r2SCAN meta-GGA run on Pd14AgZn [Amm2] finished: states at the Fermi level per eV per atom of its element (Pd 4d) = 1.08, states at the Fermi level per eV per atom of its element (Ag 4d) = 0.092, states at the Fermi level per eV per atom of its element (Zn 3d) = 0.005
r2SCAN meta-GGA run on EuPd2Sb2 [P4/nmm] finished: states at the Fermi level per eV per atom of its element (Eu 5d) = 0.37, states at the Fermi level per eV per atom of its element (Eu 4f) = 0.76, states at the Fermi level per eV per atom of its element (Pd 4d) = 0.26, states at the Fermi level per eV per atom of its element (Sb 5s) = 0.058, states at the Fermi level per eV per atom of its element (Sb 5p) = 0.41
r²SCAN+rVV10 run on rock-salt cerium monophosphide finished: states at the Fermi level per eV per atom of its element (Ce 5d) = 0.16, states at the Fermi level per eV per atom of its element (Ce 4f) = 2.24, states at the Fermi level per eV per atom of its element (P 3p) = 0.036
r2SCAN meta-GGA run on CoFeNiPt [Pmmm] finished: states at the Fermi level per eV per atom of its element (Fe 3d) = 0.31, states at the Fermi level per eV per atom of its element (Co 3d) = 0.67, states at the Fermi level per eV per atom of its element (Ni 3d) = 0.38, states at the Fermi level per eV per atom of its element (Pt 5d) = 0.19
r2SCAN meta-GGA run on SrLaPt8B2 [P6/mmm] finished: states at the Fermi level per eV per atom of its element (Sr 4d) = 0.14, states at the Fermi level per eV per atom of its element (La 5d) = 0.20, states at the Fermi level per eV per atom of its element (La 4f) = 0.027, states at the Fermi level per eV per atom of its element (Pt 5d) = 0.28, states at the Fermi level per eV per atom of its element (B 2p) = 0.16
r2SCAN meta-GGA run on MnSb2Zr5 [I4/mcm] finished: states at the Fermi level per eV per atom of its element (Zr 4d) = 0.80, states at the Fermi level per eV per atom of its element (Mn 3d) = 0.32, states at the Fermi level per eV per atom of its element (Sb 5s) = 0.007, states at the Fermi level per eV per atom of its element (Sb 5p) = 0.081
r2SCAN meta-GGA run on La3Zn4Si2 [C2/m] finished: states at the Fermi level per eV per atom of its element (La 5d) = 1.18, states at the Fermi level per eV per atom of its element (La 4f) = 0.076, states at the Fermi level per eV per atom of its element (Zn 3d) = 0.011, states at the Fermi level per eV per atom of its element (Si 3p) = 0.17
r2SCAN meta-GGA run on CaGaPd [Pnma] finished: states at the Fermi level per eV per atom of its element (Ca 3d) = 0.39, states at the Fermi level per eV per atom of its element (Pd 4d) = 0.23, states at the Fermi level per eV per atom of its element (Ga 4s) = 0.049, states at the Fermi level per eV per atom of its element (Ga 4p) = 0.88
r²SCAN+rVV10 run on Bi2PtY5 [Pnma] finished: states at the Fermi level per eV per atom of its element (Y 4d) = 0.60, states at the Fermi level per eV per atom of its element (Pt 5d) = 0.088, states at the Fermi level per eV per atom of its element (Bi 6s) = 0.008, states at the Fermi level per eV per atom of its element (Bi 6p) = 0.075
r²SCAN+rVV10 run on CeSbTe [P4/nmm] finished: states at the Fermi level per eV per atom of its element (Ce 5d) = 0.095, states at the Fermi level per eV per atom of its element (Ce 4f) = 1.54, states at the Fermi level per eV per atom of its element (Sb 5s) = 0.021, states at the Fermi level per eV per atom of its element (Sb 5p) = 0.15, states at the Fermi level per eV per atom of its element (Te 5s) = 0.00, states at the Fermi level per eV per atom of its element (Te 5p) = 0.038
r2SCAN meta-GGA run on Ca2Pd3CuAs4 [P-4m2] finished: states at the Fermi level per eV per atom of its element (Ca 3d) = 0.16, states at the Fermi level per eV per atom of its element (Pd 4d) = 0.26, states at the Fermi level per eV per atom of its element (Cu 3d) = 0.14, states at the Fermi level per eV per atom of its element (As 4s) = 0.038, states at the Fermi level per eV per atom of its element (As 4p) = 0.36
r2SCAN meta-GGA run on Ir6Ti5V [Immm] finished: states at the Fermi level per eV per atom of its element (Ti 3d) = 0.51, states at the Fermi level per eV per atom of its element (V 3d) = 0.51, states at the Fermi level per eV per atom of its element (Ir 5d) = 0.17
r2SCAN meta-GGA run on Pd3Pt [Cmmm] finished: states at the Fermi level per eV per atom of its element (Pd 4d) = 1.39, states at the Fermi level per eV per atom of its element (Pt 5d) = 1.37
r2SCAN meta-GGA run on CNdRh3 [Pm-3m] finished: states at the Fermi level per eV per atom of its element (Nd 5d) = 0.024, states at the Fermi level per eV per atom of its element (Rh 4d) = 0.16, states at the Fermi level per eV per atom of its element (C 2p) = 0.099
r2SCAN meta-GGA run on AuNbZn [I4mm] finished: states at the Fermi level per eV per atom of its element (Nb 4d) = 0.61, states at the Fermi level per eV per atom of its element (Au 5d) = 0.088, states at the Fermi level per eV per atom of its element (Zn 3d) = 0.012
r2SCAN meta-GGA run on La2Sc2O [P4/mmm] finished: states at the Fermi level per eV per atom of its element (La 5d) = 0.60, states at the Fermi level per eV per atom of its element (La 4f) = 0.090, states at the Fermi level per eV per atom of its element (Sc 3d) = 0.75, states at the Fermi level per eV per atom of its element (O 2p) = 0.014
r2SCAN meta-GGA run on LaAcNi2Sb2 [P-3m1] finished: states at the Fermi level per eV per atom of its element (Sb 5p) = 0.12
r2SCAN meta-GGA run on S8SbTa3 [P6_3mc] finished: states at the Fermi level per eV per atom of its element (Ta 5d) = 0.79, states at the Fermi level per eV per atom of its element (Sb 5s) = 0.021, states at the Fermi level per eV per atom of its element (Sb 5p) = 0.13, states at the Fermi level per eV per atom of its element (S 3p) = 0.12
r2SCAN meta-GGA run on AgCa3Cu [P2_1/m] finished: states at the Fermi level per eV per atom of its element (Ca 3d) = 0.54, states at the Fermi level per eV per atom of its element (Cu 3d) = 0.058, states at the Fermi level per eV per atom of its element (Ag 4d) = 0.025
r2SCAN meta-GGA run on CuF7Rb3 [P4/mbm] finished: states at the Fermi level per eV per atom of its element (Cu 3d) = 1.19, states at the Fermi level per eV per atom of its element (F 2p) = 0.73
r2SCAN meta-GGA run on NbSi2Zr2 [P4/mbm] finished: states at the Fermi level per eV per atom of its element (Zr 4d) = 0.41, states at the Fermi level per eV per atom of its element (Nb 4d) = 0.65, states at the Fermi level per eV per atom of its element (Si 3p) = 0.068
r2SCAN meta-GGA run on CoPdSn4 [P4/mmm] finished: states at the Fermi level per eV per atom of its element (Co 3d) = 0.74, states at the Fermi level per eV per atom of its element (Pd 4d) = 0.15, states at the Fermi level per eV per atom of its element (Sn 5s) = 0.083, states at the Fermi level per eV per atom of its element (Sn 5p) = 0.24
r2SCAN meta-GGA run on Pd6In2Te [P-62m] finished: states at the Fermi level per eV per atom of its element (Pd 4d) = 0.16, states at the Fermi level per eV per atom of its element (In 5s) = 0.079, states at the Fermi level per eV per atom of its element (In 5p) = 0.19, states at the Fermi level per eV per atom of its element (Te 5s) = 0.043, states at the Fermi level per eV per atom of its element (Te 5p) = 0.31
r2SCAN meta-GGA run on FePd6Au2 [C2/m] finished: states at the Fermi level per eV per atom of its element (Fe 3d) = 0.49, states at the Fermi level per eV per atom of its element (Pd 4d) = 0.58, states at the Fermi level per eV per atom of its element (Au 5d) = 0.13
r²SCAN+rVV10 run on Ba4BiBr3 [Cmmm] finished: states at the Fermi level per eV per atom of its element (Ba 5d) = 0.78, states at the Fermi level per eV per atom of its element (Bi 6s) = 0.017, states at the Fermi level per eV per atom of its element (Bi 6p) = 0.081, states at the Fermi level per eV per atom of its element (Br 4p) = 0.035
r2SCAN meta-GGA run on FeTe4V2 [C2/m] finished: states at the Fermi level per eV per atom of its element (Fe 3d) = 0.85, states at the Fermi level per eV per atom of its element (V 3d) = 0.44, states at the Fermi level per eV per atom of its element (Te 5s) = 0.007, states at the Fermi level per eV per atom of its element (Te 5p) = 0.099
r2SCAN meta-GGA run on Al7Au3Ca [R-3c] finished: states at the Fermi level per eV per atom of its element (Ca 3d) = 0.63, states at the Fermi level per eV per atom of its element (Au 5d) = 0.060, states at the Fermi level per eV per atom of its element (Al 3p) = 0.37
r2SCAN meta-GGA run on AuPd2Y8 [C2/m] finished: states at the Fermi level per eV per atom of its element (Y 4d) = 1.04, states at the Fermi level per eV per atom of its element (Pd 4d) = 0.16, states at the Fermi level per eV per atom of its element (Au 5d) = 0.15
r2SCAN meta-GGA run on BInIr2 [Imm2] finished: states at the Fermi level per eV per atom of its element (Ir 5d) = 0.48, states at the Fermi level per eV per atom of its element (In 5s) = 0.022, states at the Fermi level per eV per atom of its element (In 5p) = 0.11, states at the Fermi level per eV per atom of its element (B 2p) = 0.12
r²SCAN+rVV10 run on La6SiBi2Te3 [C2/m] finished: states at the Fermi level per eV per atom of its element (Te 5p) = 0.058
r²SCAN+rVV10 run on SnTe2Y3 [Immm] finished: states at the Fermi level per eV per atom of its element (Y 4d) = 0.50, states at the Fermi level per eV per atom of its element (Sn 5s) = 0.004, states at the Fermi level per eV per atom of its element (Sn 5p) = 0.12, states at the Fermi level per eV per atom of its element (Te 5s) = 0.003, states at the Fermi level per eV per atom of its element (Te 5p) = 0.061
r2SCAN meta-GGA run on AuHfPd [C2/m] finished: states at the Fermi level per eV per atom of its element (Hf 5d) = 0.48, states at the Fermi level per eV per atom of its element (Pd 4d) = 0.083, states at the Fermi level per eV per atom of its element (Au 5d) = 0.040